Ag$_4$Au$_8$Ga (Pmm2)
functional: r²SCAN
4p orbital population per Ga atom (occupied states): 2.2
E$_F$-referenced center of mass of the occupied Ga 4p partial DOS: -3.43 eV